Computed values

r2SCAN+rVV10 gives Tl₃ErBi₂Se₆ (C2/m) a 6p orbital population per Bi atom (occupied states) of 2.3, a 4p orbital population per Se atom (occupied states) of 4.6 and a band center ε_4p − E_VBM of occupied Se states of -2.41 eV.

r2SCAN meta-GGA predicts that Ti₃Se₅ (P1̄) has a 3d orbital population per Ti atom (occupied states) of 2.7, an occupied Ti 3d band center relative to the Fermi level of -2.89 eV, a 4p orbital population per Se atom (occupied states) of 4.5 and an occupied Se 4p band center relative to the Fermi level of -3.57 eV.

r2SCAN+rVV10 predicts that C₁₅H₉NO₆ (P2₁/m) has a 2p orbital population per N atom (occupied states) of 1.9 and a band center ε_2p − E_VBM of occupied N states of -8.37 eV.

r2SCAN meta-GGA predicts that Ba₈Rh₃RuO₁₆ (I4/mmm) has a 5p orbital population per Ba atom (occupied states) of 5.9, an occupied Ba 5p band center relative to the Fermi level of -11.56 eV, a 4d orbital population per Rh atom (occupied states) of 7.1, an occupied Rh 4d band center relative to the Fermi level of -3.26 eV, a 4d orbital population per Ru atom (occupied states) of 5.7 and an occupied Ru 4d band center relative to the Fermi level of -4.55 eV.

r2SCAN+rVV10 gives KInBr3 (P-3) a 3p orbital population per K atom (occupied states) of 6.0, a band center ε_3p − E_VBM of occupied K states of -12.34 eV, a 5s orbital population per In atom (occupied states) of 1.1, a band center ε_5s − E_VBM of occupied In states of -4.56 eV, a 5p orbital population per In atom (occupied states) of 1.5 and a 4p orbital population per Br atom (occupied states) of 5.5.

r2SCAN meta-GGA predicts that BaAc₂NpN₅ (Immm) has a 6d orbital population per Np atom (occupied states) of 1.9, a band center ε_6d − E_VBM of occupied Np states of -3.25 eV, a 5f orbital population per Np atom (occupied states) of 3.8, a band center ε_5f − E_VBM of occupied Np states of -1.96 eV, a 2p orbital population per N atom (occupied states) of 3.8 and a band center ε_2p − E_VBM of occupied N states of -2.09 eV.

r2SCAN+rVV10 predicts that Tl₂SnTeSe₅ (Cmc2₁) has a 6s orbital population per Tl atom (occupied states) of 1.9, a band center ε_6s − E_VBM of occupied Tl states of -4.57 eV, a 6p orbital population per Tl atom (occupied states) of 1.1, a 5s orbital population per Sn atom (occupied states) of 1.3, a band center ε_5s − E_VBM of occupied Sn states of -8.52 eV and a 5p orbital population per Sn atom (occupied states) of 2.1.

r2SCAN+rVV10 gives AsSeS (C2/m) a 3p orbital population per S atom (occupied states) of 4.2 and a band center ε_3p − E_VBM of occupied S states of -3.65 eV.

r2SCAN+rVV10 gives RbGaAl₂I₈ (P3̄) a 4p orbital population per Rb atom (occupied states) of 6.0, a band center ε_4p − E_VBM of occupied Rb states of -10.95 eV, a 4s orbital population per Ga atom (occupied states) of 1.9, a band center ε_4s − E_VBM of occupied Ga states of -3.28 eV, a 4p orbital population per Ga atom (occupied states) of 1.1 and a 3p orbital population per Al atom (occupied states) of 1.8.

r2SCAN meta-GGA gives TiMnRuRh (F4̄3m) a 4d orbital population per Rh atom (occupied states) of 8.3 and an occupied Rh 4d band center relative to the Fermi level of -3.08 eV.

r2SCAN+rVV10 predicts that BeSn2Br6 (C2/c) has a 5s orbital population per Sn atom (occupied states) of 1.9, a band center ε_5s − E_VBM of occupied Sn states of -4.76 eV, a 5p orbital population per Sn atom (occupied states) of 1.5, a 4p orbital population per Br atom (occupied states) of 5.3 and a band center ε_4p − E_VBM of occupied Br states of -1.91 eV.

r2SCAN+rVV10 predicts that C10H12ClF6N4OPPtS (P-1) has a 3p orbital population per S atom (occupied states) of 2.4, a band center ε_3p − E_VBM of occupied S states of -5.76 eV, a 3p orbital population per Cl atom (occupied states) of 5.5, a band center ε_3p − E_VBM of occupied Cl states of -1.68 eV, a 2p orbital population per F atom (occupied states) of 5.6 and a band center ε_2p − E_VBM of occupied F states of -4.34 eV.

r2SCAN meta-GGA predicts that CaPd₂Si₂ (I4/mmm) has a 4d orbital population per Pd atom (occupied states) of 9.3, an occupied Pd 4d band center relative to the Fermi level of -3.95 eV, a 3p orbital population per Si atom (occupied states) of 3.1 and an occupied Si 3p band center relative to the Fermi level of -3.47 eV.

r2SCAN+U predicts that Cs₂Sr₂PuO₆ (C2/m) has a 5p orbital population per Cs atom (occupied states) of 5.9, a band center ε_5p − E_VBM of occupied Cs states of -8.39 eV, a 6d orbital population per Pu atom (occupied states) of 1.6, a band center ε_6d − E_VBM of occupied Pu states of -3.18 eV, a 5f orbital population per Pu atom (occupied states) of 4.7 and a band center ε_5f − E_VBM of occupied Pu states of -1.95 eV.

r2SCAN+rVV10 predicts that Cd(BF4)I (C2/m) has a 2p orbital population per F atom (occupied states) of 5.6 and a band center ε_2p − E_VBM of occupied F states of -4.84 eV.

r2SCAN meta-GGA predicts that NbMnPt₂ (P4/mmm) has a 4d orbital population per Nb atom (occupied states) of 4.2, an occupied Nb 4d band center relative to the Fermi level of -3.32 eV, a 3d orbital population per Mn atom (occupied states) of 5.7, an occupied Mn 3d band center relative to the Fermi level of -2.80 eV, a 5d orbital population per Pt atom (occupied states) of 8.9 and an occupied Pt 5d band center relative to the Fermi level of -4.38 eV.